orthorhombic TiMn6Al5 (space group #71) was studied in r²SCAN, where its nearest neighbours (Mn–Al) equals 2.61 Å and its nearest neighbours (Ti–Mn) equals 2.66 Å. cubic Mg6VO8 (space group #225) was studied in r2SCAN+U, where its nearest neighbours (V–O) equals 1.94 Å and its nearest neighbours (Mg–O) equals 2.10 Å. rhombohedral trizinc tellurate (space group #146) was studied in r²SCAN, where its nearest neighbours (Te–O) equals 1.92 Å and its nearest neighbours (Zn–O) equals 1.99 Å. Within r²SCAN, Ta5Ge3 (space group I4/mcm) is found to have a nearest neighbours (Ge–Ge) of 2.55 Å and a nearest neighbours (Ta–Ge) of 2.58 Å. Cu3RuF8 (space group P21) was studied in r2SCAN+U, where its nearest neighbours (Cu–F) equals 1.90 Å and its nearest neighbours (Ru–F) equals 1.96 Å. monoclinic Ag3Sn4 (space group #12) was studied in r²SCAN, where its nearest neighbours (Ag–Sn) equals 2.83 Å and its nearest neighbours (Ag–Ag) equals 2.90 Å. Within r2SCAN+rVV10, monoclinic CsThSe2F (space group #11) is found to have a nearest neighbours (Th–F) of 2.16 Å, a nearest neighbours (Th–Se) of 2.87 Å and a nearest neighbours (Cs–F) of 2.92 Å. monoclinic Ag2MgCl5 (space group #12) was studied in r2SCAN+rVV10, where its nearest neighbours (Mg–Cl) equals 2.45 Å and its nearest neighbours (Ag–Cl) equals 2.51 Å. Within r2SCAN+rVV10, tetragonal La2CoZnBi (space group #123) is found to have a nearest neighbours (Co–Zn) of 2.34 Å, a nearest neighbours (La–Co) of 2.61 Å and a nearest neighbours (La–Bi) of 3.50 Å. Within r2SCAN+rVV10, tetragonal Cs5PTe (space group #123) is found to have a nearest neighbours (Cs–P) of 3.52 Å, a nearest neighbours (Cs–Cs) of 3.88 Å and a nearest neighbours (Cs–Te) of 4.02 Å. rhombohedral Ce2SiCl2 (space group #166) was studied in r2SCAN+rVV10, where its nearest neighbours (Ce–Cl) equals 2.92 Å and its nearest neighbours (Ce–Si) equals 3.00 Å. Within r²SCAN, tetragonal Y5IrAg4 (space group #123) is found to have a nearest neighbours (Y–Ir) of 2.99 Å and a nearest neighbours (Y–Ag) of 3.12 Å. Within r2SCAN+rVV10, trigonal CsBiHgBr6 (space group #149) is found to have a nearest neighbours (Hg–Br) of 2.82 Å, a nearest neighbours (Bi–Br) of 2.87 Å and a nearest neighbours (Cs–Br) of 3.56 Å. Ti2V (space group Cmmm) was studied in r²SCAN, where its nearest neighbours (Ti–Ti) equals 2.70 Å and its nearest neighbours (Ti–V) equals 2.73 Å. Within r²SCAN, monoclinic PdAuGe2 (space group #11) is found to have a nearest neighbours (Pd–Ge) of 2.47 Å and a nearest neighbours (Au–Ge) of 2.58 Å. monoclinic Ba4IrGa (space group #15) was studied in r²SCAN, where its nearest neighbours (Ba–Ir) equals 3.10 Å and its nearest neighbours (Ba–Ga) equals 3.50 Å. Within r2SCAN+rVV10, KAgPuCl5 (space group C2/c) is found to have a nearest neighbours (Ag–Cl) of 2.56 Å, a nearest neighbours (Pu–Cl) of 2.69 Å and a nearest neighbours (K–Cl) of 3.05 Å. Within r2SCAN+rVV10, C5H12Cl2N4OZn (space group P-1) is found to have a nearest neighbours (N–H) of 1.01 Å, a nearest neighbours (C–H) of 1.09 Å, a nearest neighbours (C–N) of 1.30 Å, a nearest neighbours (C–O) of 1.35 Å, a nearest neighbours (Zn–N) of 1.96 Å and a nearest neighbours (Zn–Cl) of 2.20 Å. monoclinic Ca2PaNpO8 (space group #10) was studied in r²SCAN, where its nearest neighbours (Np–O) equals 1.94 Å, its nearest neighbours (Pa–O) equals 2.09 Å and its nearest neighbours (Ca–O) equals 2.35 Å. Within r²SCAN, monoclinic AuInAs2 (space group #12) is found to have a nearest neighbours (As–As) of 2.48 Å, a nearest neighbours (Au–As) of 2.54 Å and a nearest neighbours (Au–In) of 2.87 Å. Within r²SCAN, Ca2Mg3Zn3Ge3 (space group P-62m) is found to have a nearest neighbours (Zn–Ge) of 2.54 Å, a nearest neighbours (Mg–Ge) of 2.68 Å and a nearest neighbours (Ca–Ge) of 3.24 Å. Within r2SCAN+rVV10, Cs3Hg2CdCl9 (space group P-3m1) is found to have a nearest neighbours (Cd–Cl) of 2.60 Å, a nearest neighbours (Hg–Cl) of 2.64 Å and a nearest neighbours (Cs–Cl) of 3.72 Å. orthorhombic YPdSn (space group #62) was studied in r²SCAN, where its nearest neighbours (Pd–Sn) equals 2.68 Å and its nearest neighbours (Y–Pd) equals 3.11 Å. Within r²SCAN, orthorhombic Y2Cu3In (space group #69) is found to have a nearest neighbours (Cu–Cu) of 2.45 Å, a nearest neighbours (Cu–In) of 2.60 Å, a nearest neighbours (Y–Cu) of 3.00 Å and a nearest neighbours (Y–In) of 3.13 Å. Within r²SCAN, tetragonal BaPd2P2 (space group #123) is found to have a nearest neighbours (P–P) of 2.37 Å, a nearest neighbours (Pd–P) of 2.44 Å and a nearest neighbours (Ba–P) of 3.46 Å. tetragonal AgHgInF6 (space group #102) was studied in r²SCAN, where its nearest neighbours (In–F) equals 2.08 Å, its nearest neighbours (Hg–F) equals 2.27 Å and its nearest neighbours (Ag–F) equals 2.36 Å. orthorhombic NiPd5Zn6 (space group #65) was studied in r²SCAN, where its nearest neighbours (Ni–Zn) equals 2.57 Å and its nearest neighbours (Pd–Zn) equals 2.57 Å. Within r²SCAN, tetragonal Sr2RhAgN (space group #123) is found to have a nearest neighbours (Rh–N) of 1.90 Å, a nearest neighbours (Sr–N) of 2.71 Å and a nearest neighbours (Sr–Ag) of 3.31 Å. Within r2SCAN+rVV10, beta-mercury diiodate is found to have a nearest neighbours (I–O) of 1.81 Å and a nearest neighbours (Hg–O) of 2.22 Å. Within r²SCAN, rhombohedral Sr3Ni7B2 (space group #166) is found to have a nearest neighbours (Ni–B) of 2.01 Å, a nearest neighbours (Ni–Ni) of 2.52 Å and a nearest neighbours (Sr–Ni) of 2.96 Å. Within r²SCAN, monoclinic silver metaborate (space group #9) is found to have a nearest neighbours (B–O) of 1.35 Å and a nearest neighbours (Ag–O) of 2.10 Å. rhombohedral Sc4CoRh2 (space group #166) was studied in r²SCAN, where its nearest neighbours (Sc–Rh) equals 2.71 Å and its nearest neighbours (Sc–Co) equals 2.74 Å.